Computed values

Crystal	Space group	Theory	Remark	Density-of-states mass of the holes in HSE06 [mₑ]
PrRuO3	Pnma	HSE06 with spin-orbit coupling where it matters, at 300 K	without spin-orbit coupling	9.62